GGA-PBEsol gives ThAu2 in P6/mmm a cell volume of 65.72 Å³ and a number of atoms in the cell of 3.

r2SCAN meta-GGA predicts that Sc₂Y₂As₂BiSb in Pm has a unit cell volume of 202.9 Å³ and a number of atoms in the cell of 8.

r2SCAN+rVV10 predicts that Li2ClBr in P-4m2 has a cell volume (4 atoms) of 88.74 Å³ and a volume per atom of 22.18 Å³.

rMS-RPBEl gives TiWMoIr in F-43m a unit-cell volume of 243.1 Å³, a number of formula units Z of 4 and a volume per atom of 15.19 Å³.

DFT-LDA gives Sr₂Cu₃S₂O₃ in Imm2 a conventional cell volume of 294.8 Å³ and a number of formula units Z of 2.

GGA-PBEsol gives Ta2Fe3Co in P63/mmc a unit-cell volume of 148.3 Å³ and a number of formula units Z of 2.

r2SCAN+rVV10 predicts that Cr₄Sb₂P₃ in Pmn2₁ has a cell volume of 1225 Å³ and a number of formula units Z of 8.

GAM gives Ga₂GeS in I4̄2d a unit cell volume (16 atoms) of 390.9 Å³ and a volume per atom of 24.43 Å³.

MACE-MPA-0+D3(BJ) (machine-learned potential) gives strontium aluminum niobate in I4/m a unit cell volume (20 atoms) of 239.1 Å³ and a volume per atom of 11.96 Å³.

HSE06 hybrid DFT gives Rh₃In in Pm3̄m a conventional cell volume (4 atoms) of 59.66 Å³.

r2SCAN meta-GGA gives indium(III) nitride a volume of the unit cell (Z = 2) of 62.56 Å³.

r2SCAN meta-GGA gives CrGa₁₂Al₆ in P1̄ a volume of the unit cell of 340.3 Å³, a number of formula units Z of 1 and a volume per atom of 17.91 Å³.

GGA-PBEsol predicts that MnGa in Pm3̄m has a unit cell volume of 24.66 Å³ and a number of atoms in the cell of 2.

r2SCAN meta-GGA predicts that La8Co3Pt in P1 has a unit cell volume (Z = 1) of 342.2 Å³ and a volume per atom of 28.52 Å³.

GGA-PBEsol gives In₂AsPS₄Se₄ in C2 a conventional cell volume (Z = 2) of 626.9 Å³.

r2SCAN meta-GGA gives Ge₂NbO₆ in Cmcm a cell volume (Z = 8) of 730.1 Å³.

r2SCAN meta-GGA predicts that Cu₂HgSnSe₃Te in Cm has a volume of the conventional unit cell of 416.8 Å³ and a number of atoms in the cell of 16.

r2SCAN meta-GGA predicts that sulvanite-type copper tantalum sulfide has a unit cell volume (8 atoms) of 165.9 Å³.

GGA-PBEsol gives Sr₂Al₂O₅ in Immm a cell volume V (18 atoms) of 353.8 Å³.

r2SCAN meta-GGA gives KYbSiS₄ in P2₁ (remark: in a magnetic state that probably isn't this functional's lowest, since another run in it finds one of lower formation energy) a conventional cell volume of 349.9 Å³ and a number of formula units Z of 2.

r2SCAN+rVV10 predicts that Ni₃Sn in I4/mmm has a volume of the unit cell (Z = 2) of 99.40 Å³ and a volume per atom of 12.43 Å³.

r2SCAN meta-GGA gives RbKWO₄ in C2/m a conventional cell volume of 541.5 Å³ and a number of atoms in the cell of 28.

MACE-MPA-0 (machine-learned potential) predicts that MnGa2Al6 in P-62m has a unit cell volume of 138.6 Å³ and a number of atoms in the cell of 9.

DFT-LDA predicts that β-cristobalite silicon dioxide in I4̄2d has a unit cell volume (12 atoms) of 176.7 Å³.